{"compound": "NiGa2TeO6", "space_group": "C2/c, #15", "method": "r²SCAN+U", "Ni rms displacement from equilibrium along a, ⟨u_a²⟩^(1/2), at 298 K [Å]": 0.078, "Ni rms displacement from equilibrium along b, ⟨u_b²⟩^(1/2), at 298 K [Å]": 0.073, "rms displacement of Ni along c at 298 K [Å]": 0.071, "Ga rms displacement from equilibrium along a, ⟨u_a²⟩^(1/2), at 298 K [Å]": 0.071, "Ga rms displacement from equilibrium along b, ⟨u_b²⟩^(1/2), at 298 K [Å]": 0.080, "rms displacement of Ga along c at 298 K [Å]": 0.068}
{"compound": "Ba3NiO4", "space_group": "R-3", "method": "r²SCAN+U", "rms displacement of Ba along c at 298 K [Å]": 0.097, "298 K rms displacement ⟨u_⊥c²⟩^(1/2) of barium atoms [Å]": 0.093, "rms displacement of Ni along c at 298 K [Å]": 0.101, "298 K rms displacement ⟨u_⊥c²⟩^(1/2) of nickel atoms [Å]": 0.087, "rms displacement of O along c at 298 K [Å]": 0.129, "298 K rms displacement ⟨u_⊥c²⟩^(1/2) of oxygen atoms [Å]": 0.102}